Calculated properties

HfO2: the (−111) surface of monoclinic HfO2 with 5 F and 1 H added, and 2 O removed, structure 7e9d58 / PBEsol / energy relative to the initial configuration -0.50 eV
Al2O3: α-Al2O3 with 1 F and 2 O added, in charge state −1, structure 56622f / r²SCAN / energy relative to the initial configuration -0.84 eV
Si: the Si(001) surface with 3 O and 2 Si added, structure ab8391 / PBEsol / energy relative to the initial configuration -2.73 eV
GaN: GaN with 3 Be and 2 H added, and 3 Ga removed, in charge state −1, structure 224da2 / PBEsol / energy relative to the initial configuration -0.42 eV
Cu: the Cu(111) surface with 2 Cu and 1 Si added, structure 75486d / PBEsol / energy relative to the initial configuration -0.25 eV
AlN: AlN with 1 Ge added, and 1 Al and 2 N removed, in charge state −1, structure f33d0c / PBEsol / energy relative to the initial configuration 1.88 eV
SiC: 4H-SiC with 3 O added and 1 C removed, in charge state +2, structure 507dce / PBEsol / energy relative to the initial configuration -2.54 eV
Ru: the Ru(0001) surface with 2 Cl and 1 Cu added, and 1 Ru removed, structure 3ee14e / r²SCAN / energy relative to the initial configuration -0.36 eV
In2O3: In2O3 with 1 Ga, 1 Sn and 1 H added, and 2 In and 1 O removed, in charge state +2, structure 77e9ba / PBEsol / energy relative to the initial configuration -0.32 eV
defect in monolayer MoS₂ obtained by adding 1 H and removing 3 Mo (model 44021b) / r²SCAN / energy relative to the initial configuration -2.96 eV
SiO2: α-quartz with 1 Al and 1 H added, and 2 O and 1 Si removed, in charge state +2, structure e2c2cb / PBEsol / energy relative to the initial configuration -0.25 eV
MgO: MgO with 1 C, 2 O, 1 Ti and 1 H added, and 1 Mg removed, in charge state +1, structure bfb425 / PBEsol / energy relative to the initial configuration -0.30 eV
C: diamond with 1 N, 2 Si and 1 H added, and 4 C removed, in charge state −1, structure 63d8aa / r²SCAN / energy relative to the initial configuration -0.76 eV
MoSe2: monolayer MoSe2 with 1 C, 1 O and 1 H added, and 1 Se removed, structure c4d7f2 / PBEsol / energy relative to the initial configuration 1.49 eV